TiO₂(B) [C2/m]
functional: DFT-PBEsol
volume of the conventional unit cell (Z = 8): 282.6 Å³

Ba₆RhPd [P-31c]
functional: DFT-r2SCAN
unit cell volume (16 atoms): 779.5 Å³

ThHfSe₄ [P2/c]
functional: r2SCAN+rVV10
conventional cell volume (Z = 2): 350.6 Å³

WC-type ZrSe [P-6m2]
functional: DFT (LDA)
unit cell volume: 37.92 Å³
number of atoms in the cell: 2